K2Pt(NO2)4Cl2 (P21/c) was studied in r2SCAN meta-GGA, where its elastic constant (C11) equals 45.2 GPa, its elastic constant (C12) equals 3.7 GPa, its elastic constant (C13) equals 12.8 GPa, its elastic constant (C22) equals 21.2 GPa, its elastic constant (C23) equals 8.6 GPa and its elastic constant (C33) equals 36.9 GPa.
Within r2SCAN+rVV10, C11H15NO2 (P21) is found to have an elastic constant (C46) of 2.3 GPa.